First-principles data

amorphous Hf₀.₅₃La₀.₄₇O₀.₇₂N₀.₆₉ was studied in r²SCAN+rVV10 (remark: a learned potential made the glass), where its mass density ρm equals 7.962 g/cm³, its Young modulus equals 104.906 GPa, its average cation coordination number equals 5.794, its average bond length d_avg equals 2.315 angstrom and its formation energy equals -2.675 eV per atom.
Within r2SCAN, ScTiN₂ in I4₁/amd is found to have a mass per unit volume of 4.86 g/cm³, a signed distance to the hull of all other phases (positive above) of 26 meV atom⁻¹, a crystal binding energy relative to isolated atoms of 6.61 eV per atom and a DOS(EF) of 0.33 per eV per atom.
YPb2Ge in Cmcm was studied in r2SCAN, where its mass per unit volume equals 8.74 g/cm³, its signed distance to the hull of all other phases (positive above) equals 112 meV atom⁻¹, its crystal binding energy relative to isolated atoms equals 3.79 eV per atom and its DOS(EF) equals 0.51 per eV per atom.
C₅H₇O₂Tl in Iba2 was studied in r²SCAN+rVV10, where its mass per unit volume equals 3.40 g/cm³.
Within r²SCAN+rVV10, Li₃Ba₂SrBi₃ in P6₃/mcm is found to have a mass per unit volume of 5.87 g/cm³, a signed distance to the hull of all other phases (positive above) of 10 meV atom⁻¹ and a crystal binding energy relative to isolated atoms of 3.12 eV per atom.
Co₂ZnSb in P3̄m1 was studied in r2SCAN, where its mass per unit volume equals 7.28 g/cm³, its signed distance to the hull of all other phases (positive above) equals 206 meV atom⁻¹, its crystal binding energy relative to isolated atoms equals 3.24 eV per atom and its DOS(EF) equals 0.80 per eV per atom.
Within r²SCAN+rVV10, V9Si8O23F4 in P-1 is found to have a mass per unit volume of 3.68 g/cm³, a signed distance to the hull of all other phases (positive above) of 26 meV atom⁻¹ and a crystal binding energy relative to isolated atoms of 6.27 eV per atom.
Within r2SCAN, BaTe₂O₇ in Imma is found to have a mass per unit volume of 5.79 g/cm³, a signed distance to the hull of all other phases (positive above) of 75 meV atom⁻¹ and a crystal binding energy relative to isolated atoms of 4.13 eV per atom.
amorphous Ge₂₅Si₉Te₁₆Se₅₀ (at.%) was studied in r²SCAN+rVV10 (remark: a learned potential made the glass), where its mass density ρm equals 4.314 g/cm³, its Young modulus equals 18.963 GPa, its CN_avg equals 2.660, its average bond length d_avg equals 2.424 angstrom and its formation energy equals -0.185 eV per atom.
Within r²SCAN+U, Sr₂CrMoO₆ in C2/m is found to have a mass per unit volume of 5.77 g/cm³.
GeIrO₃ in Pmma was studied in r2SCAN, where its mass per unit volume equals 7.09 g/cm³, its signed distance to the hull of all other phases (positive above) equals 336 meV atom⁻¹, its crystal binding energy relative to isolated atoms equals 4.95 eV per atom and its DOS(EF) equals 0.21 per eV per atom.
Within r²SCAN+rVV10, Sn₂O₄Se in Cm is found to have a mass per unit volume of 6.19 g/cm³, a signed distance to the hull of all other phases (positive above) of 67 meV atom⁻¹, a crystal binding energy relative to isolated atoms of 4.61 eV per atom and a DOS(EF) of 0.06 per eV per atom.
delafossite AgInO2 in R-3m was studied in r²SCAN+rVV10, where its mass per unit volume equals 7.26 g/cm³, its signed distance to the hull of all other phases (positive above) equals -22 meV atom⁻¹ and its crystal binding energy relative to isolated atoms equals 4.15 eV per atom.
LaPt₃B in Pm3̄m was studied in r2SCAN, where its mass per unit volume equals 14.26 g/cm³, its mean nearest-neighbour distance equals 2.386 angstrom, its a equals 4.407 angstrom and its mean bond length between the Pt site and its 2 nearest neighbours equals 2.204 angstrom.
Mg₆VO₈ in Fm3̄m was studied in r²SCAN+U, where its mass per unit volume equals 3.64 g/cm³ and its signed distance to the hull of all other phases (positive above) equals 25 meV atom⁻¹.
LaCr₂Si₂C in P4/mmm was studied in PBEsol, where its mass per unit volume equals 6.09 g/cm³, its signed distance to the hull of all other phases (positive above) equals -12 meV atom⁻¹ and its DOS(EF) equals 0.63 per eV per atom.